First-principles data

Within DFT-r2SCAN, ordered Ba0.25Sr0.75Ag [Pm] is found to have a calculated bandgap of 0.0 eV.
C40 tantalum disilicide was studied in DFT-r2SCAN, where its calculated bandgap equals 0.0 eV. In experiments on it, the band gap is 0 eV (a metal, no gap).
Within HSE12, Sc3Ir2Ag [Cmmm] (on the lattice of Sc3Ir2Cu) is found to have a calculated bandgap of 0.0 eV.
SmLiTe2 [R-3m] was studied in DFT-HSE06 (remark: doubtful), where its calculated bandgap equals 0.2 eV.
Bi2Al5AsSb2 [R3m] was studied in evGW0@r2SCAN, where its calculated bandgap equals 0.8 eV.
Within MS2, Ba2SeH2 [I4/mmm] is found to have a calculated bandgap of 2.3 eV.
Within SCAN0, Zn5HgS4Te2 [R3] is found to have a calculated bandgap of 2.3 eV.
Within DFT-HSE06, C4H20B20Te4 [P-1] is found to have a calculated bandgap of 3.1 eV.
K2SO4 (potassium sulfate) [Pnma] was studied in DFT-HSE06, where its calculated bandgap equals 7.4 eV.
C2F6Se [P21/m] was studied in GW (G₀W₀@HSE06), where its calculated bandgap equals 6.7 eV.
Within DFT-HSE06, ThEuF6 [Cmme] is found to have a calculated bandgap of 3.4 eV.
ordered Cd0.75Zn0.25S [R3m] was studied in DFT-r2SCAN, where its calculated bandgap equals 1.6 eV.
Ga2Al4N3P3 [Cm] (+2% biaxial strain in the (100) plane) was studied in DFT-r2SCAN, where its calculated bandgap equals 0.7 eV.
ZnBeF4 (zinc tetrafluoroberyllate) [P3_121] was studied in DFT-HSE06, where its calculated bandgap equals 8.0 eV.
Nb3TiC2N2 [P3m1] was studied in DFT-PBEsol, where its calculated bandgap equals 0.0 eV.
Within DFT-HSE06, Sn2As5 [C2/m] is found to have a calculated bandgap of 0.5 eV.
Within r2SCAN+D3(BJ), AlCa2NO2 [Cmc2_1] is found to have a calculated bandgap of 2.9 eV.
Within DFT-r2SCAN, Ga3MgSr2 [Fmmm] is found to have a calculated bandgap of 0.0 eV.
Within DFT-PBEsol, CoZn [Pnma] is found to have a calculated bandgap of 0.0 eV.
Within DFT-r2SCAN, CuLa3As2Te2 [Fdd2] is found to have a calculated bandgap of 0.7 eV.
Within DFT-HSE06, the ordered Hf0.8Ti0.2C(100) surface [I4/m] (3.6-Å-thick slab) is found to have a calculated bandgap of 0.0 eV.
ZnCo3F8 [C222] was studied in DFT-HSE06, where its calculated bandgap equals 4.9 eV.
Rb2CrCl5·H2O [Pnma] was studied in DFT-HSE06, where its calculated bandgap equals 4.2 eV.
Within DFT-r2SCAN, Zr2Ca2BaO7 [Imm2] is found to have a calculated bandgap of 3.5 eV.